{"formula": "orthorhombic YCuZn", "sg": "Imm2, #44", "xc": "r²SCAN", "volume of the conventional unit cell (12 atoms) [Å³]": 223.6, "volume per atom [Å³]": 18.63}
{"formula": "cubic ZnBe3Se4", "sg": "P-43m, #215", "xc": "r²SCAN", "volume of the conventional unit cell [Å³]": 148.3, "number of formula units Z": 1, "volume per atom [Å³]": 18.54}
{"formula": "orthorhombic BaLuCuSe3", "sg": "Cmcm, #63", "xc": "HSE", "unit-cell volume (Z = 4) [Å³]": 609.1}
{"formula": "monoclinic Cr7NiMo8B8", "sg": "Cm, #8", "xc": "PET-OMat-S (machine-learned potential)", "cell volume (Z = 2) [Å³]": 520.0}
{"formula": "trigonal Li3Ta2BiO9", "sg": "P-3m1, #164", "xc": "HSE", "cell volume V [Å³]": 188.8, "number of atoms in the cell": 15}
{"formula": "PdCuZnAl", "sg": "F-43m", "xc": "PET-OMat-S (machine-learned potential)", "unit cell volume (Z = 4) [Å³]": 221.6}
{"formula": "hexagonal IrRh2Co9", "sg": "P-62m, #189", "xc": "GGA-PBE", "volume of the unit cell [Å³]": 143.8, "number of atoms in the cell": 12}
{"formula": "rhombohedral CdSiBr6", "sg": "R-3, #148", "xc": "GGA-PBEsol", "volume of the unit cell (hexagonal axes) [Å³]": 631.8, "number of formula units Z": 3, "volume per atom [Å³]": 26.32}
{"formula": "rhombohedral Sr2AuO2I", "sg": "R-3m, #166", "xc": "r²SCAN", "unit-cell volume (hexagonal axes, 18 atoms) [Å³]": 447.5}
{"formula": "orthorhombic Ga2Sb2SeSTe4", "sg": "Imm2, #44", "xc": "GGA-PBE", "conventional cell volume [Å³]": 559.3, "number of atoms in the cell": 20}
{"formula": "hexagonal BaPb3O4", "sg": "P-62c, #190", "xc": "HSE", "unit cell volume [Å³]": 340.3, "number of formula units Z": 2}
{"formula": "hexagonal AuSn", "sg": "P-6m2, #187", "xc": "GGA-PBEsol", "unit-cell volume (Z = 1) [Å³]": 47.21}
{"formula": "orthorhombic IrPS", "sg": "Pmn2_1, #31", "xc": "r²SCAN", "volume of the unit cell [Å³]": 93.72, "number of atoms in the cell": 6}
{"formula": "triclinic FeAl2(PO4)3", "sg": "P-1, #2", "xc": "r²SCAN+U", "unit-cell volume (Z = 2) [Å³]": 384.1, "volume per atom [Å³]": 10.67}
{"formula": "orthorhombic Ba7SiN6", "sg": "Pbcn, #60", "xc": "r²SCAN", "conventional cell volume (Z = 4) [Å³]": 1206}
{"formula": "hexagonal Ti3SiN2", "sg": "P6_3/mmc, #194", "xc": "GGA-PBEsol", "cell volume V (12 atoms) [Å³]": 133.2, "volume per atom [Å³]": 11.10}